Computed values

- InAsSe3 (space group Cmc21): derived from HSE06, and from the study of doping limits (r2SCAN+rVV10, against HSE06's band edges) span between the two doping limits 0.94 eV
- IrMg2Pd (space group Fm-3m, #225): DFT (r2SCAN) interband ε2 (3 eV) 7.6, interband ε2 (5 eV) 5.2